Calculated properties

ZrNiRhIr [Pmmm]; DFT-r2SCAN; resistivity–mean free path product along the worst axis 11.5 ×10⁻¹⁶ Ω m²; current spin polarization -14 %
YNiGe [Pnma]; DFT-r2SCAN; resistivity–mean free path product along the worst axis 22.8 ×10⁻¹⁶ Ω m²
SrRhSb [Pnma]; DFT-r2SCAN; resistivity–mean free path product along the worst axis 24.6 ×10⁻¹⁶ Ω m²
ordered Hf0.5Zr1.5Zn [P4/mmm]; DFT-r2SCAN; resistivity–mean free path product along the worst axis 41.2 ×10⁻¹⁶ Ω m²